DFT results

crystal, symmetry, case, functional, remark, result
ordered Zr0.5Ti0.5PtSi, #115, -2.4% biaxial strain in the (100) plane, r2SCAN, -, V/N 17.4 Å3/atom
Li2Mn(CO3)F2, #55, -, r2SCAN, -, largest atomic magnetic moment 4.17 μB; μ_0M_s 0.00 T; FM stabilisation energy against the most favourable competing order -4 meV per magnetic atom
silver palladium fluoride AgPdF6, #9, -, r2SCAN, -, distance to the convex hull 0.0 meV atom⁻¹; cohesive energy 2.94 eV atom⁻¹; density 5.19 g cm⁻³
Mn2FeAl3 intermetallic, #123, "neutral V_Al center, site 2h at 0.5 0.5 0.17, Al-rich", r2SCAN, ends as Fe on Al's site beside a vacancy of Fe, unrelaxed formation energy E_f 2.59 eV; ΔM_tot 1.3 μB
gadolinium manganese aluminum sulfide Gd3MnAlS7, #173, -, HSE06, -, "computed smallest direct band-gap energy Eg,dir 2.89 eV"
TlSr(CO3)2, #15, -, r2SCAN, -, total solar absorptance of an opaque surface 82 %; luminous transmittance T_lum for a 10 nm thin film 92 %; energy width ΔE of the hyperbolic window 0.42 eV; average interband dielectric loss factor ε″ over the 800–2500 nm band 2.4
magnesium silver bromide MgAgBr3, #148, -, PBEsol+D3(BJ), -, effective mass of electrons 0.29 m₀
gadolinium palladium gold selenide Gd2PdAuSe5, #1, -, r2SCAN+rVV10, the magnetic order is undecided, largest atomic magnetic moment 7.01 μB; μ_0M_s 0.76 T; magnitude of the spin polarisation P at the Fermi energy 14 %; FM stabilisation energy against the most favourable competing order 0.0 meV per magnetic atom